compound	symmetry	case	method	remark	result
TiIn$_2$	P4/mmm	-	r2SCAN meta-GGA	-	unscreened free-carrier plasma energy ħω_p 4.87 eV; lowest unscreened intraband plasma energy over electric-field directions 3.80 eV; lowest-energy plasmon 12.88 eV; total solar absorptance of an opaque surface 46 %; visible light transmission (VLT) through a 10 nm film 24 %; width of the hyperbolic region 0.00 eV
orthorhombic Y$_2$TiO$_5$	Pnma	-	r2SCAN meta-GGA	-	frequency of the strongest Raman-active phonon 798 cm⁻¹; Raman peak area percent (strongest line) 18; scattering efficiency of the strongest Raman line 160 ×10⁻⁹ per cm per sr; total Raman efficiency S$_{tot}$ 930 ×10⁻⁹ per cm per sr; mean ε$_∞$ 4.13
Dy2S3	Pnma	-	r2SCAN meta-GGA	-	Bader partial charge averaged over Dy sites 1.96 e; Bader partial charge averaged over S sites -1.31 e
Li2CuMgF6	P1	-	r2SCAN meta-GGA	-	V/N 10.1 Å3/atom
SrCu$_2$O$_3$	Cmmm	T/K = 600	r2SCAN meta-GGA	-	phononic part of the thermal conductivity 4.0 W/m·K; κ$_L$ (isotopically pure) 4.0 W/m·K; lattice thermal conductivity at a grain size of 100 nm 3.2 W/m·K; lattice thermal diffusivity (D$_{lat}$) 1.3 mm²/s; isochoric volumetric heat capacity 2.99 MJ/(m³ K); heat-capacity-weighted relative anharmonic linewidth (% of phonon frequency) 5.4
La$_{11}$Ag$_9$Au$_4$	Cmmm	-	r2SCAN meta-GGA	-	g(E$_F$) 0.78 per eV per atom
Hf2TiSi2	C2/m	-	LAK	doubtful: it includes the strain energy of another functional's geometry	ΔH$_f$ -0.65 eV per atom
Na$_2$ScPSe$_2$S$_2$	P2/m	-	DFT (PBEsol)	-	ΔH$_f$ -1.03 eV per atom
Sc$_6$CoZn$_5$	Cmmm	-	r2SCAN meta-GGA	-	principal EFG component V$_{zz}$ at the Co site -0.33 ×10²¹ V/m²; asymmetry parameter of the electric field gradient at Co 0.96; size of the Co NMR quadrupolar coupling C$_Q$ 3.36 MHz; max. NQR freq. (Co) 0.649 MHz
LiAgPd$_2$F$_8$	Cmmm	-	r2SCAN meta-GGA	-	principal EFG component V$_{zz}$ at the Li site -0.048 ×10²¹ V/m²; asymmetry parameter of the electric field gradient at Li 0.08; size of the Li NMR quadrupolar coupling C$_Q$ 0.047 MHz; max. NQR freq. (Li) 0.023 MHz; principal EFG component V$_{zz}$ at the Ag site 1.19 ×10²¹ V/m²; asymmetry parameter of the electric field gradient at Ag 0.64
RbK2LaI6	R3	-	HSE06+BSE	doubtful	binding energy of the lowest Q = 0 exciton 1.629 eV; energy of the first bright exciton 3.177 eV; n$_{BSE}$(589 nm) 1.956
Cs2KGdCl6	Fm-3m	-	r²SCAN+rVV10	-	magnetic moment on the gadolinium atom 6.94 μ_B
Hf$_4$TiVN$_4$	Cm	-	r2SCAN meta-GGA	-	V/N 12.7 Å3/atom
K$_2$ThMo$_3$O$_{12}$	C2/c	-	r²SCAN shifted to the HSE06 gap	-	long-wavelength refractive index 1.97; high-frequency dielectric constant 3.88; index of refraction n for 589 nm light 2.02; static electronic birefringence 0.028; birefringence Δn at 589 nm 0.031; Abbe no. 29
Na3LiSr2O4	Cm	+2% biaxial strain in the (100) plane, other dimensions held	DFT (PBEsol)	-	strain energy E$_s$ 5.700 meV per atom; average in-plane normal stress (+ tensile, − compressive) 3.019 GPa
AuSbS2	P21/c	-	Boltzmann equation in the hybrid HSE06	relaxed again to an a axis 7% longer than its try's	κ$_C$/(κ$_P$ + κ$_C$) at 300 K (phonon BTE, HSE06) 14.00 %; lattice thermal conductivity anisotropy ratio κ$_{max}$/κ$_{min}$ at 300 K (BTE, HSE06) 2.35; smallest principal value of the HSE06 BTE lattice thermal conductivity tensor at 300 K 0.47 W/m·K; average fractional linewidth Γ/ω at T = 300 K from the HSE06 phonon BTE 2.80 %; average lattice thermal conductivity at 300 K (HSE06) 0.70 W/m·K